Calculated properties

Crystal  Space group  Theory  Result
Ni₂Ag₂CdGe  P6̄m2  DFT (PBE)  volume of the conventional unit cell (6 atoms) 92.90 Å³
Li₈SnWO₈  P1̄  DFT (PBE)  unit cell volume (18 atoms) 199.0 Å³
Ti4CO  P-3m1  r2SCAN meta-GGA  volume of the unit cell (6 atoms) 75.84 Å³
ZrSiC₂  P6₃mc  r2SCAN meta-GGA  volume of the conventional unit cell (8 atoms) 107.1 Å³; volume per atom 13.39 Å³
Si₃ZrO₈  Cmmm  r2SCAN meta-GGA  unit cell volume 240.1 Å³; number of atoms in the cell 24; volume per atom 10.00 Å³
V3B4  Immm  DFT (PBEsol)  unit cell volume 117.5 Å³; number of formula units Z 2; volume per atom 8.394 Å³
alpha-As  -  r2SCAN+D3(BJ)  unit cell volume (hexagonal axes, 6 atoms) 129.7 Å³; volume per atom 21.61 Å³
NbPt₆Sn  P4/mmm  r2SCAN meta-GGA  cell volume V 128.3 Å³; number of formula units Z 1
InGa₂P₃  C222  DFT (PBEsol)  cell volume (24 atoms) 522.5 Å³; volume per atom 21.77 Å³
VBi₃  Pnma  r2SCAN+rVV10  unit cell volume (16 atoms) 469.9 Å³
Tm₅MgIn₃  P6₃/mcm  r2SCAN meta-GGA  volume of the unit cell 467.8 Å³; number of formula units Z 2
AlSe  I4/mmm  r2SCAN meta-GGA  volume of the unit cell 160.6 Å³; number of atoms in the cell 8